Calculated properties

Q: What does HSE06+SOC give for hole transport in AsSbSe₂Te in #160?
A: The Seebeck coefficient α for a doping density of 1e+18/cm³ at 600 K is 350 μV/K, the Seebeck coefficient α for a doping density of 1e+19/cm³ at 600 K is 375 μV/K, the Seebeck coefficient α for a doping density of 1e+20/cm³ at 600 K is 220 μV/K and the Seebeck coefficient α for a doping density of 1e+21/cm³ at 600 K is 75 μV/K.